Calculated properties

Compound; Space group; Case; Method; Remark; Result
(1 1 1) antifluorite Rh2As surface; -; top layer Rh, then As; r2SCAN; -; work function φ 4.7 eV
monoclinic BaPtV2O8; C2/m; -; r2SCAN; -; "V–O nearest-neighbor distance 1.66 Å; Pt–O nearest-neighbor distance 1.95 Å; Ba–O nearest-neighbor distance 2.73 Å"
KNiScCl6; P312; -; r2SCAN+U+rVV10; -; "m_e* (∥ ab) 16 m_e; electron effective mass along the c axis 22 m_e"
tetragonal WVO4; P-421m; niobium dopant on a tungsten site (Nb_W), 12.5% Nb substitution; HSE06; doubtful: the cells may be in different spin or electronic states, so their differences needn't come from the stated change; M_tot per cell 23 Bohr magnetons
tetragonal Mn4FeS5; P4/nmm; double counting: fixed, bands: r2scan, kelvin: 600; r2SCAN+DMFT at 600 K with a fixed double counting; -; "sensitivity of the electrical resistivity to a factor-of-ten decrease in the assumed scattering rate 19 %; thermoelectric power factor S²σ of the paramagnetic phase at 600 K from DMFT 4.1 μW/(cm K²); electronic contribution to the thermal conductivity of the paramagnetic phase at 600 K (DMFT) 2.3 W/m-K"
cubic TaRuBe4; F-43m; -; MS2; -; magnetization M 0.0 μB per atom
amorphous 45SnO2–23ZnO–21GeO2–11SiO2 (mol%); -; -; r2SCAN+rVV10; a learned potential made the glass; "density (d) 5.325 g/cm3; Young's modulus 94.911 GPa; average cation coordination number 4.939; bond length (mean) 1.955 Å; per-atom formation energy -1.839 eV/atom"
Bi6WO12; R-3; C on O's site, site 18f at 0.04 0.17 0.88, in the growth that favours it most; r2SCAN+rVV10 with HSE06 band edges; further charges may be stable; "E_f(q = +3, E_F = E_VBM) 0.44 eV; E_f(q = +2, E_F = E_VBM) 1.69 eV; E_f(q = +1, E_F = E_VBM) 3.70 eV; E_f(q = 0, E_F = E_VBM) 6.20 eV; E_f(q = -1, E_F = E_VBM) 7.54 eV"
rhombohedral V3WTe7Se; R3m; -; r2SCAN+rVV10; -; "magnetization 0.039 T; P(E_F) 66 %"
hexagonal TaNiGe; P-62m; -; PBEsol; -; min. optical phonon freq. at Γ (imag. as negative) 90.36 cm⁻¹
tetragonal Ag6SiO4(SeO4); I41/amd; chromium dopant on a silver site (Cr_Ag), 16f position, fractional coordinates 0.2, 0, 0, with the compound's decomposition products as reservoirs; r2SCAN with HSE06 band edges; further charges may be stable; formation energy for E_F in the middle of the band gap 4.02 eV
orthorhombic LiInF4; Cmmm; -; PBEsol; -; "min. optical phonon freq. at Γ (imag. as negative) 56.80 cm⁻¹; relative permittivity ε_r (electronic contribution, averaged over directions) 2.331; directionally averaged long-wavelength refractive index 1.527"
cubic Ta4C3N; Pm-3m; -; r2SCAN; -; "plasma energy 8.45 eV; rms electron group velocity at E_F 9.46 ×10⁵ m/s; ρ·λ 6.61 ×10⁻¹⁶ Ω m²"
orthorhombic NbRuRhPt; Pmmm; -; r2SCAN; -; "EFG V_zz (Nb) -0.54 ×10²¹ V/m²; magnitude of C_Q(Nb) 4.20 MHz; highest pure quadrupole resonance frequency of niobium 0.690 MHz; EFG V_zz (Ru) -3.96 ×10²¹ V/m²"
tetragonal Y2Co3ZnGe4; P-4m2; -; r2SCAN; -; formation energy per atom -0.5 eV/atom
monoclinic RbNaYCl5; C2/c; -; r2SCAN+rVV10; -; formation energy per atom -2.4 eV/atom
cubic Tl3NbSe4; I-43m; -; r2SCAN+rVV10; -; "distance to the convex hull 0.0 meV per atom; E_coh 3.76 eV/atom; theoretical density 6.99 g/cm3; energy of formation including the spin-orbit interaction -0.624 eV/atom"
rhombohedral B4N2PAs; R3m; -; LDA; doubtful: it includes the strain energy of another functional's geometry; formation energy per atom -0.3 eV/atom
rhombohedral Zn4SSeTe2; R3m; -; rMS-RPBEl; -; hole conductivity effective mass (directional harmonic mean) 0.251 m_e
orthorhombic CaMg4Rh; Pmma; -; r2SCAN; -; "interband contribution to ε_2 at 0.5 eV 110; interband contribution to ε_2 at 0.75 eV 61; interband contribution to ε_2 at 1 eV 37; interband contribution to ε_2 at 1.25 eV 20; interband contribution to ε_2 at 1.5 eV 13; interband contribution to ε_2 at 2 eV 8.5"
orthorhombic SrHf2O5; Fddd; -; r2SCAN; -; atomic volume 14 Å^3/atom
AgNpH2Cl8; P-1; -; r2SCAN+rVV10; -; "distance to the convex hull 17 meV per atom; E_coh 3.19 eV/atom; theoretical density 3.62 g/cm3; energy of formation including the spin-orbit interaction -1.258 eV/atom"
trigonal SrCd2As2; P-3m1; -; r2SCAN+rVV10; -; atomic volume 25 Å^3/atom
monoclinic Cu2ZnGeTe3S; Cm; +3.6% strain along the [010] axis, no transverse cell relaxation; PET-OMAD-S (machine-learned potential); without LO-TO splitting; ω_max(Γ) 291 cm⁻¹